{"compound": "Cr2Se2IBr", "space_group": "#6", "method": "r²SCAN+rVV10", "remark": "the magnetic order is undecided", "largest local moment [μ_B]": 2.97, "magnetization [T]": 0.47, "magnetic energy difference ΔE = E_other − E_FM (lowest-energy other order) [meV per magnetic atom]": 1}
{"compound": "Nb3C2As", "space_group": "#194", "method": "r2SCAN", "bare intraband plasma frequency ħω_p [eV]": 4.68, "lowest principal unscreened plasma frequency [eV]": 4.58, "first (lowest) plasmon energy [eV]": 22.05, "Q_LSP (−ε′/ε″) at 633 nm": 0.28, "α_s (opaque sample) [%]": 35, "VLT (10 nm film) [%]": 19}
{"compound": "Tm(10-10) [P63/mmc]/Bi2Te3(0001) [R-3m] interface", "method": "r²SCAN+rVV10", "closest atomic contact across the interface [angstrom]": 2.79, "interface dipole Δ [eV]": -1.12}
{"compound": "anatase titanium(IV) oxide", "space_group": "#141", "system": "v_{O}-Mg_{Ti} associate", "method": "HSE06", "remark": "Mg_Ti–v_O(+2) is lower with its parts further apart; the host may rearrange around Mg_Ti–v_O(+2); shallow levels aren't counted", "highest charge state in which the defect is stable [e]": 2}